Computed values

DFT (LDA) predicts that NiAs-type TiS has a minimum optical phonon frequency ω_min at the Γ point (imaginary modes negative) of 263.0 cm^-1.
MACE-MPA-0 (machine-learned potential) predicts that tetragonal BaMg₃Te₄ (No. 123) has a minimum optical phonon frequency ω_min at the Γ point (imaginary modes negative) of -119.0 cm^-1.
MACE-MPA-0 (machine-learned potential) gives monoclinic Ba₂CdO₃ (No. 15) a minimum optical phonon frequency ω_min at the Γ point (imaginary modes negative) of 44.11 cm^-1.
DFT (PBEsol) gives cubic Al₃BN₄ (No. 215) (+1% equibiaxial strain in (110), other strain components zero) a minimum optical phonon frequency ω_min at the Γ point (imaginary modes negative) of 328.9 cm^-1, an ε∞ (isotropic average) of 4.931 and a static refractive index n(0) averaged over directions of 2.221.
MACE-MPA-0 (machine-learned potential) predicts that Ta3MoGa2C2 (P3m1) has a minimum optical phonon frequency ω_min at the Γ point (imaginary modes negative) of 60.35 cm^-1.
DFT (r2SCAN) predicts that SrZnBiH (P3m1) has a minimum optical phonon frequency ω_min at the Γ point (imaginary modes negative) of 95.25 cm^-1.
DFT (PBEsol) predicts that Ra2LaBiO6 (C2/m) has a minimum optical phonon frequency ω_min at the Γ point (imaginary modes negative) of 47.82 cm^-1, an ε∞ (isotropic average) of 5.038 and a static refractive index n(0) averaged over directions of 2.245.
DFT (PBEsol) gives Y3CuPbS7 (P63) a minimum optical phonon frequency ω_min at the Γ point (imaginary modes negative) of 51.58 cm^-1.